compound  symmetry  functional  reflectance at a wavelength of 450 nm [%]  reflectance at a wavelength of 550 nm [%]  reflectance at a wavelength of 633 nm [%]  reflectance at a wavelength of 650 nm [%]
La8GeSe7  Fm-3m, no. 225  r2SCAN+rVV10  18  25  25  25